DFT results

Mg30NiVO32 [P4/mmm] was studied in r2SCAN+U, where its bulk modulus K equals 169 GPa. NbZr2Te6 [C2/m] was studied in r2SCAN+rVV10, where its bulk modulus K equals 28 GPa. SrTaON2 [C2/m] was studied in r2SCAN, where its bulk modulus K equals 124 GPa. BiSn2Sr5 [I4/mcm] was studied in r2SCAN, where its bulk modulus K equals 30 GPa.